First-principles data

1. Fe<sub>2</sub>Co<sub>2</sub>Al [R-3m]: r²SCAN Drude plasma energy ħΩ_p 6.37 eV, root mean square (RMS) electron velocity on the Fermi surface 6.65 ×10⁵ m/s, bulk resistivity × electron mean free path 9.63 ×10⁻¹⁶ Ω m², lowest free-carrier plasma energy 6.02 eV, plasma frequency along the direction where it is highest 6.53 eV, ρ<sub>0λ</sub> along the best axis 8.91 ×10⁻¹⁶ Ω m²
2. Sr<sub>2</sub>Au<sub>2</sub>In [P4/mbm]: r²SCAN Re(ε) at 633 nm -3.6, ε″(633 nm) 13
3. Mg<sub>3</sub>Ag<sub>5</sub>In [P6<sub>3</sub>/mcm]: r²SCAN Drude plasma energy ħΩ_p 5.72 eV, root mean square (RMS) electron velocity on the Fermi surface 9.97 ×10⁵ m/s, bulk resistivity × electron mean free path 16.2 ×10⁻¹⁶ Ω m², lowest free-carrier plasma energy 5.57 eV, plasma frequency along the direction where it is highest 6.01 eV, ρ<sub>0λ</sub> along the best axis 14.5 ×10⁻¹⁶ Ω m²
4. MnSb<sub>2</sub>O<sub>6</sub>Se [C2/c]: r²SCAN+U shifted to the HSE06 gap refractive index at 589 nm for light polarized along b 2.11, real part of the refractive index at 589 nm with the electric field 49° off the a axis 2.21, refractive index (589 nm, 36° from c) 2.23
5. β-NaFeO2-type LiGaS<sub>2</sub>: r²SCAN wavenumber of the most intense Raman band 278 cm⁻¹, area fraction of the most intense Raman line in per cent 53, absolute Raman scattering efficiency of the strongest line 400 ×10⁻⁹ per cm per sr, combined scattering efficiency of all Raman-active modes 760 ×10⁻⁹ per cm per sr, average ion-clamped dielectric constant 4.54
6. Y<sub>2</sub>UPuO<sub>8</sub> [Pmmm]: r²SCAN effective valence band density of states (300 K) 3.6e+20 per cm³, valence-band separation E<sub>v1</sub> − E<sub>v2</sub> within the VBM spin channel 0.01 eV, splitting between the highest spin-up and highest spin-down valence states 0.98 eV
7. La<sub>4</sub>Co<sub>3</sub>MnO<sub>12</sub> [P-1]: r²SCAN+U 11 component of the elastic stiffness tensor in Voigt notation 285 GPa, 12 component of the elastic stiffness tensor in Voigt notation 120 GPa, 13 component of the elastic stiffness tensor in Voigt notation 133 GPa, 22 component of the elastic stiffness tensor in Voigt notation 241 GPa, 23 component of the elastic stiffness tensor in Voigt notation 94.1 GPa, 33 component of the elastic stiffness tensor in Voigt notation 257 GPa
8. C (110) [Fd-3m]/MgTi<sub>2</sub>O<sub>5</sub> (001) [Cmcm] junction: r²SCAN+rVV10 shortest film–substrate distance 1.41 Å